Calculated properties

Task: estimate the DFT (PBE) result for Ru$_2$SiTa in Fm$\bar{3}$m.
Answer: net magnetic moment 0.19 μB/formula unit